Computed values

compound & space group & method & result \\
\hline
YAgO$_{2}$ & Pnma & DFT-r2SCAN & mean atoms-in-molecules (AIM) charge on Ag 0.47 e; mean atoms-in-molecules (AIM) charge on Y 2.22 e; mean atoms-in-molecules (AIM) charge on O -1.34 e \\
Yb$_{2}$Pb & P6$_{3}$/mmc & DFT-r2SCAN & mean atoms-in-molecules (AIM) charge on Yb 1.08 e; mean atoms-in-molecules (AIM) charge on Pb -2.17 e \\
BaCdAsF & P4/nmm & DFT-r2SCAN & mean atoms-in-molecules (AIM) charge on Ba 1.57 e; mean atoms-in-molecules (AIM) charge on Cd 0.43 e; mean atoms-in-molecules (AIM) charge on As -1.14 e; mean atoms-in-molecules (AIM) charge on F -0.86 e \\
V$_{5}$Mn$_{4}$Fe & P4/mmm & DFT-r2SCAN & mean atoms-in-molecules (AIM) charge on V 0.63 e; mean atoms-in-molecules (AIM) charge on Mn -0.58 e; mean atoms-in-molecules (AIM) charge on Fe -0.79 e \\
RbWCl$_{6}$ & C2/c & r²SCAN+U+rVV10 & mean atoms-in-molecules (AIM) charge on Rb 0.89 e; mean atoms-in-molecules (AIM) charge on W 2.38 e; mean atoms-in-molecules (AIM) charge on Cl -0.55 e \\
Tl$_{6}$SeBr$_{2}$Cl$_{2}$ & C2/m & r²SCAN+rVV10 & mean atoms-in-molecules (AIM) charge on Tl 0.60 e; mean atoms-in-molecules (AIM) charge on Se -0.91 e; mean atoms-in-molecules (AIM) charge on Br -0.65 e; mean atoms-in-molecules (AIM) charge on Cl -0.70 e \\
Hg$_{2}$SiO$_{4}$ & Fddd & r²SCAN+rVV10 & mean atoms-in-molecules (AIM) charge on Hg 1.12 e; mean atoms-in-molecules (AIM) charge on Si 3.30 e; mean atoms-in-molecules (AIM) charge on O -1.39 e \\
Ba2AgGa4Ge3 & P-4m2 & DFT-r2SCAN & mean atoms-in-molecules (AIM) charge on Ba 1.25 e; mean atoms-in-molecules (AIM) charge on Ag -0.54 e; mean atoms-in-molecules (AIM) charge on Ga 0.00 e; mean atoms-in-molecules (AIM) charge on Ge -0.65 e \\
CuAu$_{3}$Al$_{2}$ & C2/m & DFT-r2SCAN & mean atoms-in-molecules (AIM) charge on Cu 0.15 e; mean atoms-in-molecules (AIM) charge on Au -1.32 e; mean atoms-in-molecules (AIM) charge on Al 1.90 e \\
CuMnNbS$_{4}$ & Imma & DFT-r2SCAN & mean atoms-in-molecules (AIM) charge on Cu 0.63 e; mean atoms-in-molecules (AIM) charge on Mn 1.31 e; mean atoms-in-molecules (AIM) charge on Nb 1.95 e; mean atoms-in-molecules (AIM) charge on S -0.97 e \\
CuZnF$_{5}$ & C2/c & DFT-r2SCAN & mean atoms-in-molecules (AIM) charge on Cu 1.78 e; mean atoms-in-molecules (AIM) charge on Zn 1.59 e; mean atoms-in-molecules (AIM) charge on F -0.67 e \\
RbKNa2Li12Si4O16 & I4/m & DFT-r2SCAN & mean atoms-in-molecules (AIM) charge on Rb 0.85 e; mean atoms-in-molecules (AIM) charge on K 0.82 e; mean atoms-in-molecules (AIM) charge on Na 0.87 e; mean atoms-in-molecules (AIM) charge on Li 0.89 e; mean atoms-in-molecules (AIM) charge on Si 3.29 e; mean atoms-in-molecules (AIM) charge on O -1.70 e \\
Sc3RhCu & Cmcm & DFT-r2SCAN & mean atoms-in-molecules (AIM) charge on Sc 1.28 e; mean atoms-in-molecules (AIM) charge on Rh -2.37 e; mean atoms-in-molecules (AIM) charge on Cu -1.48 e \\
SrAtF & P4/nmm & r²SCAN+rVV10 & mean atoms-in-molecules (AIM) charge on Sr 1.62 e; mean atoms-in-molecules (AIM) charge on At -0.74 e; mean atoms-in-molecules (AIM) charge on F -0.88 e \\
Ag$_{3}$Bi$_{8}$S$_{13}$ & C2/m & r²SCAN+rVV10 & mean atoms-in-molecules (AIM) charge on Ag 0.48 e; mean atoms-in-molecules (AIM) charge on Bi 1.29 e; mean atoms-in-molecules (AIM) charge on S -0.91 e \\
NaScVF6 & P42nm & r²SCAN+U & mean atoms-in-molecules (AIM) charge on Na 0.91 e; mean atoms-in-molecules (AIM) charge on Sc 2.25 e; mean atoms-in-molecules (AIM) charge on V 1.64 e; mean atoms-in-molecules (AIM) charge on F -0.80 e \\
Ti$_{3}$Nb$_{2}$ & I4/mmm & DFT-r2SCAN & mean atoms-in-molecules (AIM) charge on Ti 0.63 e; mean atoms-in-molecules (AIM) charge on Nb -0.95 e \\
ScGa$_{7}$ & Fm$\bar{3}$m & DFT-r2SCAN & mean atoms-in-molecules (AIM) charge on Sc 1.42 e; mean atoms-in-molecules (AIM) charge on Ga -0.20 e \\
BaPdAs2 & Cmcm & DFT-r2SCAN & mean atoms-in-molecules (AIM) charge on Ba 1.32 e; mean atoms-in-molecules (AIM) charge on Pd -0.33 e; mean atoms-in-molecules (AIM) charge on As -0.49 e \\
Pd4Cu4Au3 & Immm & DFT-r2SCAN & mean atoms-in-molecules (AIM) charge on Pd -0.12 e; mean atoms-in-molecules (AIM) charge on Cu 0.28 e; mean atoms-in-molecules (AIM) charge on Au -0.22 e \\
Pd$_{2}$Cu$_{2}$Al$_{3}$ & R$\bar{3}$m & DFT-r2SCAN & mean atoms-in-molecules (AIM) charge on Pd -1.91 e; mean atoms-in-molecules (AIM) charge on Cu -0.48 e; mean atoms-in-molecules (AIM) charge on Al 1.60 e \\
V$_{4}$SnC$_{2}$As & P$\bar{6}$m2 & DFT-r2SCAN & mean atoms-in-molecules (AIM) charge on V 1.29 e; mean atoms-in-molecules (AIM) charge on Sn -0.59 e; mean atoms-in-molecules (AIM) charge on C -1.81 e; mean atoms-in-molecules (AIM) charge on As -0.95 e \\
C$_{14}$H$_{14}$ClNO$_{4}$ & P$\bar{1}$ & r²SCAN+rVV10 & mean atoms-in-molecules (AIM) charge on C 0.39 e; mean atoms-in-molecules (AIM) charge on H 0.06 e; mean atoms-in-molecules (AIM) charge on O -1.17 e; mean atoms-in-molecules (AIM) charge on N -1.30 e; mean atoms-in-molecules (AIM) charge on Cl -0.23 e \\
Rb$_{2}$NaAcBr$_{6}$ & P2$_{1}$/c & r²SCAN+rVV10 & mean atoms-in-molecules (AIM) charge on Rb 0.86 e; mean atoms-in-molecules (AIM) charge on Na 0.88 e; mean atoms-in-molecules (AIM) charge on Ac 2.15 e; mean atoms-in-molecules (AIM) charge on Br -0.79 e \\